Simulation summary

[r2SCAN+rVV10] WTe₂I (#59): minimum tungsten–tellurium bond distance d_min = 2.71 angstrom, first-neighbor distance r(I–I) = 3.10 angstrom
[r2SCAN+rVV10] PdS₂F₂ (#2): effective mass of electrons = 0.70 mₑ
[DFT-r2SCAN] SnB₄S₇ (#31): mean atoms-in-molecules (AIM) basin volume for Sn = 23.5 Å^3, mean atoms-in-molecules (AIM) basin volume for B = 3.8 Å^3, mean atoms-in-molecules (AIM) basin volume for S = 22.4 Å^3
[r2SCAN+U+rVV10] ordered TiI₁.₅Cl₀.₅ (#31): largest local spin moment inside an integration sphere = 1.59 μ_B, altermagnetic stabilisation energy, min E_other − min EAM = -26 meV per magnetic atom